compound  symmetry  case  method  remark  result
Fe4Si2Y(100) surface  P42/mnm, #136  7.0 Å slab  HISS  doubtful: it includes the strain energy of another functional's geometry  E_surf 2.03 J m⁻²
Ba2Ga5Sn3  P-4m2, #115  -  r2SCAN  -  shortest Ga–Ga bond length 2.73 Å; Ga–Sn nearest-neighbor distance 2.75 Å; shortest Sn–Sn bond length 2.89 Å; Ba–Ga nearest-neighbor distance 3.52 Å